Calculated properties

r²SCAN run on Ta6Mn7 in R-3m finished: distance to the convex hull = 36 meV atom⁻¹, cohesion energy = 5.50 eV per atom, DOS at EF = 0.83 per eV per atom, γ_band = 25.3 mJ/(mol K²), crystal density = 12.6 g/cm^3, formation energy with SOC = -0.091 eV per atom
r²SCAN run on La2RhCu3Sn4 in P-4m2 finished: distance to the convex hull = 37 meV atom⁻¹, cohesion energy = 4.35 eV per atom, DOS at EF = 0.46 per eV per atom, γ_band = 10.8 mJ/(mol K²), crystal density = 8.03 g/cm^3, formation energy with SOC = -0.551 eV per atom
r2SCAN+rVV10 run on CeNiBi2 in P4/nmm finished: distance to the convex hull = 22 meV atom⁻¹, cohesion energy = 4.16 eV per atom, DOS at EF = 0.68 per eV per atom, γ_band = 6.44 mJ/(mol K²), crystal density = 10.27 g/cm^3, formation energy with SOC = -0.551 eV per atom
r²SCAN run on ThCr2Si2-type SrCo2P2 finished: distance to the convex hull = 0.0 meV atom⁻¹, cohesion energy = 4.45 eV per atom, DOS at EF = 0.47 per eV per atom, γ_band = 5.60 mJ/(mol K²), crystal density = 5.39 g/cm^3; vs experiment: Sommerfeld coefficient = 39.6 mJ/(mol K²)
r²SCAN run on Sc2Pt2InAl3 in Cm finished: distance to the convex hull = 33 meV atom⁻¹, cohesion energy = 5.05 eV per atom, DOS at EF = 0.37 per eV per atom, γ_band = 6.96 mJ/(mol K²), crystal density = 7.77 g/cm^3, formation energy with SOC = -0.967 eV per atom
r²SCAN run on Pd6P in P21/c finished: distance to the convex hull = 0.0 meV atom⁻¹, cohesion energy = 4.33 eV per atom, DOS at EF = 0.46 per eV per atom, γ_band = 7.49 mJ/(mol K²), crystal density = 10.58 g/cm^3
r²SCAN run on TiPt12Sn3 in P4/mmm finished: distance to the convex hull = 0.0 meV atom⁻¹, cohesion energy = 5.69 eV per atom, DOS at EF = 0.30 per eV per atom, γ_band = 11.2 mJ/(mol K²), crystal density = 17.81 g/cm^3, formation energy with SOC = -0.493 eV per atom
r²SCAN run on SrAgGa in P63/mmc finished: distance to the convex hull = 85 meV atom⁻¹, cohesion energy = 2.86 eV per atom, DOS at EF = 0.67 per eV per atom, γ_band = 4.74 mJ/(mol K²), crystal density = 5.67 g/cm^3